Formula	Space group	System	experiment	Theory	Remark	Result
YIn5O9	Cm	-	-	GGA-PBEsol	doubtful	average ε∞ 5.247; orientationally averaged refractive index in the long-wavelength limit 2.291
tetragonal Cs4TlI4Cl	I4, tetragonal	-	-	GGA-PBEsol	-	average ε∞ 3.137; orientationally averaged refractive index in the long-wavelength limit 1.771; optical birefringence (extraordinary minus ordinary) -0.078
rhombohedral Ba2SrIn4O9	R32, rhombohedral	-	-	r²SCAN	-	average ε∞ 4.217; orientationally averaged refractive index in the long-wavelength limit 2.054; optical birefringence (extraordinary minus ordinary) 0.046
cubic Cs2ZnGeCl6	Fm-3m, cubic	-	-	r²SCAN	doubtful: the cell's symmetry or starting geometry may have kept it from a lower structure	average ε∞ 3.968
monoclinic Cs2Ga2As2O	C2/m, monoclinic	-	-	GGA-PBEsol	doubtful	average ε∞ 7.413; orientationally averaged refractive index in the long-wavelength limit 2.723
rhombohedral Li2TiTeO6	R3, rhombohedral	-	-	r²SCAN	-	average ε∞ 3.934; orientationally averaged refractive index in the long-wavelength limit 1.983; optical birefringence (extraordinary minus ordinary) -0.348
orthorhombic CdZn3SeS3	Amm2, orthorhombic	-	-	GGA-PBEsol	doubtful	average ε∞ 6.590; orientationally averaged refractive index in the long-wavelength limit 2.567
BaSrPBr	R3m	-	-	GGA-PBEsol	doubtful	average ε∞ 5.855; orientationally averaged refractive index in the long-wavelength limit 2.420
orthorhombic CdZn3S2Se2	Cmm2, orthorhombic	-	-	AK13	-	average ε∞ 5.178; orientationally averaged refractive index in the long-wavelength limit 2.276
hexagonal silica	P6_322, hexagonal	-	SiO2 (amorphous): electronic permittivity 2.25	GGA-PBEsol	doubtful: the cells may differ in a second way, such as a distortion that only some of them made, so their differences needn't come from the stated change	average ε∞ 2.177
orthorhombic cesium tin bromide	Pnma, orthorhombic	-	-	r²SCAN	-	average ε∞ 3.809; orientationally averaged refractive index in the long-wavelength limit 1.952
orthorhombic Li4Br2IClF4	Amm2, orthorhombic	-	-	r²SCAN	doubtful	average ε∞ 2.747; orientationally averaged refractive index in the long-wavelength limit 1.657
SrCuLaSe3	P21/m	-	-	GGA-PBEsol	doubtful	average ε∞ 7.314; orientation-averaged phonon thermal conductivity at 300 K 1.385 W/m·K; mean κ_lat of the monoisotopic crystal at T = 300 K 1.393 W/m·K; orientationally averaged refractive index in the long-wavelength limit 2.704
rhombohedral HfTeH2	R3m, rhombohedral	-	-	GGA-PBEsol	doubtful	average ε∞ 23.36; orientationally averaged refractive index in the long-wavelength limit 4.834
cubic francium astatide	Pm-3m, cubic	-	-	r²SCAN	-	average ε∞ 3.505; orientationally averaged refractive index in the long-wavelength limit 1.872; optical birefringence (extraordinary minus ordinary) 0.000
monoclinic CaCdAl8O14	C2, monoclinic	uniaxial strain ∥ [010]: -0.75%	-	r2SCAN+D3(BJ)	-	average ε∞ 2.777; orientationally averaged refractive index in the long-wavelength limit 1.666